Calculated properties

compound & space group & method & result \\
\hline
Ca$_2$Pd$_2$Sn & #15 & r2SCAN+rVV10 & conventional cell volume 449.8 Å³; number of atoms in the cell 20 \\
YSn$_3$Sb$_4$ & #221 & PBEsol & conventional cell volume (Z = 1) 231.2 Å³; volume per atom 28.90 Å³ \\
CaIr2SiGe & I4mm & HSE12s & conventional cell volume 170.9 Å³; number of formula units Z 2 \\
MnPdPtGa & #119 & r2SCAN & conventional cell volume (8 atoms) 117.5 Å³ \\